DFT results

- TaPdSi (Pnma, #62): r2SCAN meta-GGA conventional cell volume (12 atoms) 179.0 Å³
- wolframite-type ScNbO4 (P2/c, #13): DFT (PBEsol) unit cell volume (12 atoms) 137.7 Å³
- Cu3Bi (Fm-3m, #225): DFT (PBE) volume of the conventional unit cell 268.7 Å³, number of atoms in the cell 16
- FeSe (Pnma, #62): DFT-LDA cell volume V 105.8 Å³, number of formula units Z 4, volume per atom 13.22 Å³
- KZrS2F (P21/m, #11): r2SCAN meta-GGA volume of the conventional unit cell 232.6 Å³, number of formula units Z 2, volume per atom 23.26 Å³
- CTe2 (Pa-3, #205): rev-vdW-DF2 unit cell volume (12 atoms) 428.9 Å³, volume per atom 35.74 Å³
- PdIBr (Pmn21, #31): HSEsol volume of the conventional unit cell 197.6 Å³, number of atoms in the cell 6, volume per atom 32.94 Å³
- inverse Heusler Fe2RhGe: r2SCAN meta-GGA conventional cell volume 203.2 Å³, number of formula units Z 4
- Hf3MoRu2 (P4/mmm): rMS-RPBEl cell volume V 102.8 Å³, number of formula units Z 1, volume per atom 17.13 Å³
- Cs3Cl2Br (P-3m1, #164): PET-OMAD-S+D3(BJ) (machine-learned potential) volume of the unit cell (6 atoms) 242.0 Å³
- Ge3Se4 (C2/m): r2SCAN meta-GGA unit cell volume 322.1 Å³, number of atoms in the cell 14, volume per atom 23.01 Å³
- Zr4ZnGa (I422, #97): r2SCAN meta-GGA volume of the unit cell 241.7 Å³, number of formula units Z 2
- Hf3Ge2 (P4/mbm, #127): AM05 unit cell volume 182.6 Å³, number of atoms in the cell 10, volume per atom 18.26 Å³
- TiWC (P3m1): PET-OMat-S (machine-learned potential) unit cell volume (3 atoms) 38.03 Å³
- LaLuO3 (P3m1, #156): MACE-MPA-0 (machine-learned potential) unit-cell volume 73.37 Å³, number of formula units Z 1, volume per atom 14.67 Å³
- Ge3Te2O12 (P-6, #174): HSE06 hybrid DFT conventional cell volume 325.2 Å³, number of formula units Z 1, volume per atom 19.13 Å³
- V3PtS7Te (R3m, #160): DFT (PBEsol) conventional cell volume (hexagonal axes) 647.6 Å³, number of atoms in the cell 36
- 2H-AlN: r2SCAN+rVV10 cell volume V 41.40 Å³, number of formula units Z 2
- Ba6RuOsN6O (R3, #146): r2SCAN+D3(BJ) (remark: doubtful: the cell isn't fully relaxed) volume of the unit cell (hexagonal axes) 963.4 Å³, number of atoms in the cell 45
- Ti4CuTe8 (F-43m): r2SCAN meta-GGA conventional cell volume (Z = 4) 1416 Å³
- Pd6In3Tl2Ga (Cmmm): DFT (PBEsol) unit cell volume 413.2 Å³, number of formula units Z 2, volume per atom 17.22 Å³
- Hf2CN4 (P-3m1, #164): SevenNet-0 (machine-learned potential) unit-cell volume 85.86 Å³, number of formula units Z 1
- AgCu2Sn4 (R-3m, #166): r2SCAN meta-GGA volume of the conventional unit cell (hexagonal axes) 448.4 Å³, number of atoms in the cell 21
- HfZrTa2Nb2V2C8 (R3m): SevenNet-0 (machine-learned potential) cell volume (hexagonal axes, 48 atoms) 533.6 Å³